First-principles data

Task: estimate the r²SCAN result for hexagonal barium titanium trisulfide (BaTiS3) (space group P6<sub>3</sub>/mmc).
Answer: energy above the convex hull 13 meV atom⁻¹, cohesion energy 5.05 eV atom⁻¹, electronic density of states at the Fermi level N(E<sub>F</sub>) 0.05 per eV per atom, unenhanced Sommerfeld coefficient γ 0.60 mJ/(mol K²) and density ρ 4.02 g/cc

Task: estimate the r²SCAN result for Sc6InGa5 (space group Immm).
Answer: energy above the convex hull 64 meV atom⁻¹, cohesion energy 3.99 eV atom⁻¹, electronic density of states at the Fermi level N(E<sub>F</sub>) 0.44 per eV per atom, unenhanced Sommerfeld coefficient γ 12.6 mJ/(mol K²) and density ρ 5.27 g/cc

Q: What does r²SCAN give for Au<sub>7</sub>PdSr<sub>2</sub> (space group P-4m2)?
A: The energy above the convex hull is 65 meV atom⁻¹, the cohesion energy is 3.67 eV atom⁻¹, the electronic density of states at the Fermi level N(E<sub>F</sub>) is 0.20 per eV per atom, the unenhanced Sommerfeld coefficient γ is 4.8 mJ/(mol K²), the density ρ is 12.52 g/cc and the formation energy with SOC is -0.509 eV atom⁻¹.

Q: What does r²SCAN give for Zn<sub>3</sub>FeSc<sub>4</sub> (space group P4/mmm)?
A: The energy above the convex hull is 51 meV atom⁻¹, the cohesion energy is 3.44 eV atom⁻¹, the electronic density of states at the Fermi level N(E<sub>F</sub>) is 0.87 per eV per atom, the unenhanced Sommerfeld coefficient γ is 16.32 mJ/(mol K²) and the density ρ is 4.97 g/cc.

Task: estimate the r²SCAN result for CaLa2Co9 (space group R-3m).
Answer: energy above the convex hull 109 meV atom⁻¹, cohesion energy 4.29 eV atom⁻¹, electronic density of states at the Fermi level N(E<sub>F</sub>) 0.70 per eV per atom, unenhanced Sommerfeld coefficient γ 19.9 mJ/(mol K²) and density ρ 7.58 g/cc

Q: What does r²SCAN give for AlZnCu<sub>14</sub> (space group Amm2)?
A: The energy above the convex hull is 24 meV atom⁻¹, the cohesion energy is 3.77 eV atom⁻¹, the electronic density of states at the Fermi level N(E<sub>F</sub>) is 0.31 per eV per atom, the unenhanced Sommerfeld coefficient γ is 11.5 mJ/(mol K²) and the density ρ is 8.68 g/cc.

Q: What does r²SCAN give for AgLa<sub>4</sub>O<sub>7</sub> (space group C2/m)?
A: The energy above the convex hull is 12 meV atom⁻¹, the cohesion energy is 6.32 eV atom⁻¹, the electronic density of states at the Fermi level N(E<sub>F</sub>) is 0.05 per eV per atom, the unenhanced Sommerfeld coefficient γ is 1.4 mJ/(mol K²) and the density ρ is 6.80 g/cc.

Task: estimate the r²SCAN result for SrPdPt4 (space group P-6m2).
Answer: energy above the convex hull 0.0 meV atom⁻¹, cohesion energy 5.36 eV atom⁻¹, electronic density of states at the Fermi level N(E<sub>F</sub>) 0.58 per eV per atom, unenhanced Sommerfeld coefficient γ 8.16 mJ/(mol K²), density ρ 14.51 g/cc and formation energy with SOC -0.569 eV atom⁻¹

Q: What does r²SCAN give for SnFeLa (space group P4/nmm)?
A: The energy above the convex hull is 232 meV atom⁻¹, the cohesion energy is 4.33 eV atom⁻¹, the electronic density of states at the Fermi level N(E<sub>F</sub>) is 0.52 per eV per atom, the unenhanced Sommerfeld coefficient γ is 3.66 mJ/(mol K²), the density ρ is 6.80 g/cc and the formation energy with SOC is -0.383 eV atom⁻¹.

Task: estimate the r²SCAN result for CaLaMg (space group P4/nmm).
Answer: energy above the convex hull 25 meV atom⁻¹, cohesion energy 2.63 eV atom⁻¹, electronic density of states at the Fermi level N(E<sub>F</sub>) 0.82 per eV per atom, unenhanced Sommerfeld coefficient γ 5.82 mJ/(mol K²) and density ρ 3.27 g/cc

Task: estimate the r²SCAN result for AlGaPd<sub>2</sub>Ti<sub>2</sub> (space group P-6m2).
Answer: energy above the convex hull 20 meV atom⁻¹, cohesion energy 4.68 eV atom⁻¹, electronic density of states at the Fermi level N(E<sub>F</sub>) 0.51 per eV per atom, unenhanced Sommerfeld coefficient γ 7.20 mJ/(mol K²) and density ρ 7.34 g/cc

Task: estimate the r²SCAN result for SnZnBa (space group P6<sub>3</sub>/mmc).
Answer: energy above the convex hull 0.0 meV atom⁻¹, cohesion energy 2.89 eV atom⁻¹, electronic density of states at the Fermi level N(E<sub>F</sub>) 0.16 per eV per atom, unenhanced Sommerfeld coefficient γ 1.14 mJ/(mol K²), density ρ 5.61 g/cc and formation energy with SOC -0.637 eV atom⁻¹

Task: estimate the r²SCAN result for Ta<sub>2</sub>TiB<sub>2</sub> (space group P4/mbm).
Answer: energy above the convex hull 2 meV atom⁻¹, cohesion energy 7.33 eV atom⁻¹, electronic density of states at the Fermi level N(E<sub>F</sub>) 0.58 per eV per atom, unenhanced Sommerfeld coefficient γ 6.80 mJ/(mol K²), density ρ 11.79 g/cc and formation energy with SOC -0.733 eV atom⁻¹

Task: estimate the r²SCAN result for Cu<sub>3</sub>Ca (space group R-3m).
Answer: energy above the convex hull 11 meV atom⁻¹, cohesion energy 3.54 eV atom⁻¹, electronic density of states at the Fermi level N(E<sub>F</sub>) 0.37 per eV per atom, unenhanced Sommerfeld coefficient γ 3.48 mJ/(mol K²) and density ρ 6.06 g/cc

Task: estimate the r²SCAN result for SnRh<sub>4</sub>Y<sub>2</sub>Ge<sub>3</sub> (space group P-4m2).
Answer: energy above the convex hull 55 meV atom⁻¹, cohesion energy 5.35 eV atom⁻¹, electronic density of states at the Fermi level N(E<sub>F</sub>) 0.50 per eV per atom, unenhanced Sommerfeld coefficient γ 11.7 mJ/(mol K²), density ρ 8.43 g/cc and formation energy with SOC -0.859 eV atom⁻¹

Task: estimate the r²SCAN result for Rh<sub>2</sub>TiMg (space group P4/mmm).
Answer: energy above the convex hull 0.0 meV atom⁻¹, cohesion energy 5.16 eV atom⁻¹, electronic density of states at the Fermi level N(E<sub>F</sub>) 0.21 per eV per atom, unenhanced Sommerfeld coefficient γ 2.00 mJ/(mol K²) and density ρ 7.84 g/cc

Task: estimate the r²SCAN result for ZnRu<sub>2</sub>V (space group Cmcm).
Answer: energy above the convex hull 29 meV atom⁻¹, cohesion energy 4.96 eV atom⁻¹, electronic density of states at the Fermi level N(E<sub>F</sub>) 0.69 per eV per atom, unenhanced Sommerfeld coefficient γ 6.48 mJ/(mol K²) and density ρ 9.99 g/cc

Q: What does r²SCAN give for Hf6RuIr5 (space group P2/m)?
A: The energy above the convex hull is 73 meV atom⁻¹, the cohesion energy is 7.62 eV atom⁻¹, the electronic density of states at the Fermi level N(E<sub>F</sub>) is 0.51 per eV per atom, the unenhanced Sommerfeld coefficient γ is 14.4 mJ/(mol K²), the density ρ is 17.06 g/cc and the formation energy with SOC is -0.953 eV atom⁻¹.

Task: estimate the r²SCAN result for Mg2Rh (space group Cmcm).
Answer: energy above the convex hull 31 meV atom⁻¹, cohesion energy 3.35 eV atom⁻¹, electronic density of states at the Fermi level N(E<sub>F</sub>) 0.28 per eV per atom, unenhanced Sommerfeld coefficient γ 1.98 mJ/(mol K²) and density ρ 5.15 g/cc

Task: estimate the r2SCAN+U result for Sr4Y2Cu4Fe2O15 (space group Fmmm).
Answer: energy above the convex hull 43 meV atom⁻¹, electronic density of states at the Fermi level N(E<sub>F</sub>) 0.08 per eV per atom, unenhanced Sommerfeld coefficient γ 5.4 mJ/(mol K²) and density ρ 5.74 g/cc

Q: What does r²SCAN give for AlFeZr<sub>4</sub> (space group P4/mcc)?
A: The energy above the convex hull is 81 meV atom⁻¹, the cohesion energy is 5.35 eV atom⁻¹, the electronic density of states at the Fermi level N(E<sub>F</sub>) is 0.95 per eV per atom, the unenhanced Sommerfeld coefficient γ is 13.44 mJ/(mol K²) and the density ρ is 6.15 g/cc.

Q: What does r²SCAN give for Sc4IrPd2Ag (space group R-3m)?
A: The energy above the convex hull is 6 meV atom⁻¹, the cohesion energy is 5.10 eV atom⁻¹, the electronic density of states at the Fermi level N(E<sub>F</sub>) is 0.52 per eV per atom, the unenhanced Sommerfeld coefficient γ is 9.84 mJ/(mol K²), the density ρ is 7.98 g/cc and the formation energy with SOC is -0.811 eV atom⁻¹.

Task: estimate the r²SCAN result for Al<sub>3</sub>ZnBa (space group I4mm).
Answer: energy above the convex hull 0.0 meV atom⁻¹, cohesion energy 3.15 eV atom⁻¹, electronic density of states at the Fermi level N(E<sub>F</sub>) 0.34 per eV per atom, unenhanced Sommerfeld coefficient γ 4.00 mJ/(mol K²) and density ρ 4.15 g/cc

Q: What does r²SCAN give for Pt<sub>5</sub>RhTi<sub>2</sub> (space group Pbam)?
A: The energy above the convex hull is 0.0 meV atom⁻¹, the cohesion energy is 6.32 eV atom⁻¹, the electronic density of states at the Fermi level N(E<sub>F</sub>) is 0.45 per eV per atom, the unenhanced Sommerfeld coefficient γ is 8.56 mJ/(mol K²), the density ρ is 16.42 g/cc and the formation energy with SOC is -0.903 eV atom⁻¹.